Calculated properties

r2SCAN gives monoclinic Cr₂MnAg₃Se₆ (C2/m, No. 12) a manganese site moment of 4.06 μB and a chromium site moment of 3.04 μB.
r2SCAN predicts that K3InPu2O9 (P-3m1) has a net magnetization of 0.13 μB per atom.
linear response in r2SCAN gives cubic Sn₇Ni₃ (Im3̄m, No. 229) a λ of 0.855.
r2SCAN gives hexagonal AlAg₆Mg (P6̄m2, No. 187) a CIELAB lightness L* of 93, a color coordinate a* of -1, a CIELAB b* of 9 and a CIELAB chroma C* of 9.
r2SCAN gives rhombohedral Nb₂HfSi₂C₅ (R3m, No. 160) (-1.5% biaxial strain in the (0001) plane) a theoretical electronic band gap of 0.00 eV.
r2SCAN gives hexagonal Bi₂CuZr₆ (P6̄2m, No. 189) a square root of the per-axis mean-square displacement (MSD) of Zr at 0 K of 0.037 Å, a square root of the per-axis mean-square displacement (MSD) of Cu at 0 K of 0.043 Å and a square root of the per-axis mean-square displacement (MSD) of Bi at 0 K of 0.030 Å.
r2SCAN gives orthorhombic Al₃Hf₂Sc (Imma, No. 74) a formation energy from the elements of -0.40 eV atom⁻¹.
r2SCAN with HSE06 band edges gives F on O's site in BaSi4O9 (P-6c2) (site 6k at 0.4 0.26 0.25, in the growth that favours it most) an E_form at the VBM (q = +1) of -1.35 eV, an E_form at the VBM (q = 0) of 3.36 eV and an E_form at the VBM (q = -1) of 6.46 eV.